Simulation summary

Within DFT (r2SCAN), Y3Cu2 (space group Cmmm, orthorhombic) is found to have a unit-cell volume (10 atoms) of 241.8 Å³.
Within MS2, TlAsS2 (space group P21/c, monoclinic) is found to have a unit-cell volume (32 atoms) of 844.8 Å³.
Within hybrid DFT (HSE06), Al4AsSb3 (space group Amm2, orthorhombic) is found to have a unit-cell volume of 442.5 Å³ and a number of formula units Z of 2.
Cs2KMoI6 (space group Fm-3m) was studied in DFT-PBEsol, where its unit-cell volume equals 1759 Å³, its number of formula units Z equals 4 and its volume per atom equals 43.97 Å³.
Within DFT-PBE, RbCd2AsTe (space group I-4m2, tetragonal) is found to have a unit-cell volume of 385.7 Å³ and a number of formula units Z of 2.
SnHg2STe2 (space group Imm2, orthorhombic) was studied in DFT (r2SCAN), where its unit-cell volume equals 326.1 Å³ and its number of atoms in the cell equals 12.
CsKLaBiSe4 (space group P2/m) was studied in LAK, where its unit-cell volume equals 280.5 Å³ and its number of formula units Z equals 1.
FeAsS (space group P21/c) was studied in r2SCAN+rVV10, where its unit-cell volume equals 169.1 Å³, its number of formula units Z equals 4 and its volume per atom equals 14.09 Å³.
Within hybrid DFT (HSE06), SrPtCuZn (space group R3m, rhombohedral) is found to have a unit-cell volume (hexagonal axes, 12 atoms) of 263.3 Å³.
IrPtNi2Al4 (space group R-3m, rhombohedral) was studied in MS-PBEl, where its unit-cell volume (hexagonal axes, 24 atoms) equals 312.5 Å³ and its volume per atom equals 13.02 Å³.
Pt2Ga3 (space group P-3m1, trigonal) was studied in DFT-PBEsol, where its unit-cell volume (Z = 1) equals 81.38 Å³ and its volume per atom equals 16.28 Å³.
PtPdCuSn (space group I-4m2, tetragonal) was studied in DFT-PBEsol, where its unit-cell volume equals 121.2 Å³, its number of atoms in the cell equals 8 and its volume per atom equals 15.15 Å³.